Calculated properties

Mg3ZnSe4 (P-43m, No. 215)
functional: r2SCAN
theoretical smallest valence-to-conduction band separation at the same k-point: 2.80 eV

MnTaO4 (P-1, No. 2)
functional: HSE06
theoretical smallest valence-to-conduction band separation at the same k-point: 2.75 eV
theoretical SOC-corrected band gap: 2.75 eV

LaGaSe2 (Pm, No. 6)
functional: HSE06
theoretical smallest valence-to-conduction band separation at the same k-point: 1.72 eV
theoretical SOC-corrected band gap: 0.94 eV

tetrarooseveltite (BiAsO4)
functional: HSE06
theoretical smallest valence-to-conduction band separation at the same k-point: 4.55 eV
theoretical SOC-corrected band gap: 3.84 eV

C10H10Cl2N2OS (P-1, No. 2)
functional: HSE06
theoretical smallest valence-to-conduction band separation at the same k-point: 3.62 eV
theoretical SOC-corrected band gap: 3.62 eV

C18H36La2O18S6 (P-1, No. 2)
functional: HSE06
theoretical smallest valence-to-conduction band separation at the same k-point: 5.14 eV
theoretical SOC-corrected band gap: 5.14 eV

In2SeS (Cc, No. 9)
functional: HSE06
theoretical smallest valence-to-conduction band separation at the same k-point: 2.19 eV

Lu2Sn2O7 (Imma, No. 74)
functional: HSE06
theoretical smallest valence-to-conduction band separation at the same k-point: 3.91 eV
volumetric mass density: 8.42 g/cm^3
formation energy with respect to competing phases: 90 meV/atom

clinopyroxene CaZnGe2O6 (C2/c)
functional: HSE06
theoretical smallest valence-to-conduction band separation at the same k-point: 4.65 eV

Tl2SiSe3 (P-1, No. 2)
functional: HSE06
theoretical smallest valence-to-conduction band separation at the same k-point: 2.21 eV
theoretical SOC-corrected band gap: 1.96 eV
theoretical spin-orbit-corrected direct band-gap energy: 2.05 eV
measured: Tl2SiSe3 (phase not stated): band gap 2.1 eV

triclinic WO3 (P-1, No. 2)
functional: GW (G₀W₀@r²SCAN)
theoretical smallest valence-to-conduction band separation at the same k-point: 3.21 eV
quasiparticle weight at the valence band maximum: 0.73
quasiparticle weight at the conduction band minimum: 0.79
theoretical SOC-corrected band gap: 3.16 eV
theoretical spin-orbit-corrected direct band-gap energy: 3.16 eV
measured: band gap 2.6 eV (δ (triclinic), before transition to ε phase near -40 C)

YMoO3 (Pnma)
functional: r2SCAN
theoretical smallest valence-to-conduction band separation at the same k-point: 1.50 eV

CaMnF6 (C2/m)
functional: HSE06
theoretical smallest valence-to-conduction band separation at the same k-point: 5.60 eV

CrN (P63/mmc)
functional: HSE06
theoretical smallest valence-to-conduction band separation at the same k-point: 2.46 eV

KNpO3 (Pnma, No. 62)
functional: r2SCAN
theoretical smallest valence-to-conduction band separation at the same k-point: 1.00 eV
theoretical SOC-corrected band gap: 0.76 eV

La3Ga5O12 (Ia-3d, No. 230)
functional: r²SCANh
theoretical smallest valence-to-conduction band separation at the same k-point: 4.58 eV
theoretical SOC-corrected band gap: 4.58 eV
volumetric mass density: 6.31 g/cm^3
formation energy with respect to competing phases: 1 meV/atom